DFT results

Fr2TlCuI6 [Fm-3m] by r2SCAN+rVV10 → states at Fermi level with spin-orbit coupling 0.35 per eV per atom